Calculated properties

BaTiO₃(100) (Amm2)/PbTiO₃(100) (P4mm)
functional: r2SCAN+rVV10 with HSE06 band edges
VBO (BaTiO₃ − PbTiO₃): -1.09 eV
CBO (BaTiO₃ − PbTiO₃): -0.44 eV

Ba₂MgWO₆(111) (Fm-3m)/SnSe₂(0001) (P-3m1)
functional: r2SCAN+rVV10 with HSE06 band edges
VBO (Ba₂MgWO₆ − SnSe₂): 0.25 eV
CBO (Ba₂MgWO₆ − SnSe₂): 3.27 eV

AgInS₂(101) (I-42d)/Ca₅P₃O₁₂F(11-20) (P6₃/m)
functional: r2SCAN+rVV10 with HSE06 band edges
VBO (AgInS₂ − Ca₅P₃O₁₂F): 2.68 eV
CBO (AgInS₂ − Ca₅P₃O₁₂F): -3.41 eV

MgNb₂O₆(100) (Pbcn)/MgTiO₃(01-12) (R-3)
functional: r2SCAN+rVV10 with HSE06 band edges
VBO (MgNb₂O₆ − MgTiO₃): -0.06 eV
CBO (MgNb₂O₆ − MgTiO₃): -0.14 eV

R-3m CdCN2(11-20) on Pmc21 AlInN2(100) [wurtzite (11-20)]
functional: r2SCAN+rVV10 with HSE06 band edges
VBO (CdCN₂ − AlInN₂): -0.79 eV
CBO (CdCN₂ − AlInN₂): 0.29 eV

Sc₂O₂S(0001) (P6₃/mmc)/RbH(100) (Fm-3m)
functional: r2SCAN+rVV10 with HSE06 band edges
VBO (Sc₂O₂S − RbH): -0.307 eV
CBO (Sc₂O₂S − RbH): -0.966 eV

TiO₂(100) (P4₂/mnm)/Si₃Ge(210) (P-4m2) [diamond structure (310)]
functional: r2SCAN+rVV10 with HSE06 band edges
VBO (TiO₂ − Si₃Ge): -2.68 eV
CBO (TiO₂ − Si₃Ge): -0.135 eV

YSF(0001) (P6₃/mmc)/Ba₂PbO₄(112) (I4/mmm)
functional: r2SCAN+rVV10 with HSE06 band edges
VBO (YSF − Ba₂PbO₄): 1.21 eV
CBO (YSF − Ba₂PbO₄): 2.34 eV

ScNbO₄(110) (P2/c)/ZrO₂(110) (Fm-3m)
functional: r2SCAN+rVV10 with HSE06 band edges
VBO (ScNbO₄ − ZrO₂): -0.51 eV
CBO (ScNbO₄ − ZrO₂): -0.37 eV

RbCl(100) (Fm-3m)/La₂SiO₅(010) (P2₁/c)
functional: r2SCAN+rVV10 with HSE06 band edges
VBO (RbCl − La₂SiO₅): -1.17 eV
CBO (RbCl − La₂SiO₅): -1.12 eV

BaCu₂O₂(001) (I4₁/amd)/GaAs(100) (F-43m)
functional: r2SCAN+rVV10 with HSE06 band edges
VBO (BaCu₂O₂ − GaAs): -0.902 eV
CBO (BaCu₂O₂ − GaAs): 0.376 eV

Fm-3m PbS(100) on R-3 CaPdF6(11-20)
functional: r2SCAN+rVV10 with HSE06 band edges
VBO (PbS − CaPdF₆): 3.92 eV

NaInSe₂(11-20) (R-3m)/ZrS₂(0001) (P-3m1)
functional: r2SCAN+rVV10 with HSE06 band edges
VBO (NaInSe₂ − ZrS₂): 0.855 eV
CBO (NaInSe₂ − ZrS₂): 0.966 eV

CuAlO₂(10-10) (P6₃/mmc)/Xe(111) (Fm-3m)
functional: r2SCAN+rVV10 with HSE06 band edges
VBO (CuAlO₂ − Xe): 2.09 eV
CBO (CuAlO₂ − Xe): -1.38 eV

P-43n Ag3PO4(100) on Fm-3m MgO(100)
functional: r2SCAN+rVV10 with HSE06 band edges
VBO (Ag₃PO₄ − MgO): 0.26 eV
CBO (Ag₃PO₄ − MgO): -4.66 eV

InN(10-10) (P6₃mc)/CaPdF₆(01-12) (R-3)
functional: r2SCAN+rVV10 with HSE06 band edges
VBO (InN − CaPdF₆): 2.94 eV
CBO (InN − CaPdF₆): -0.81 eV